* CuNiO2 (C2/m): r2SCAN+SOC (remark: doubtful; other calculations of this phase find no net moment) total magnetic moment 1.00 μB/formula unit
* hexagonal CaN₂Ta (#194): r2SCAN total magnetic moment 0.00 μB/formula unit
* Li3Sc2NpSe6 (C2/m): r2SCAN total magnetic moment 0.00 μB/formula unit
* Y2Cu7 (R-3m): r2SCAN total magnetic moment 0.00 μB/formula unit
* rhombohedral BiCs₂Sb₂Tl (#160): r2SCAN+rVV10 total magnetic moment 0.00 μB/formula unit
* cubic N₄Nb₃Zr (#221): r2SCAN total magnetic moment 0.00 μB/formula unit
* monoclinic Al₃MgN₆ScSi (#4): r2SCAN total magnetic moment 0.00 μB/formula unit
* orthorhombic CuMgP (#62): HSEsol total magnetic moment 0.00 μB/formula unit
* rhombohedral AlCrIn₂O₆ (#146): r2SCAN total magnetic moment 3.0 μB/formula unit
* monoclinic Li₂NpS₄Y (#10): r2SCAN total magnetic moment 0.00 μB/formula unit
* monoclinic FH₅O₂ (#5): r2SCAN+rVV10 total magnetic moment 0.00 μB/formula unit
* tetragonal DyO₂PrTe (#129): r2SCAN (remark: 4f moments left out) total magnetic moment 0.00 μB/formula unit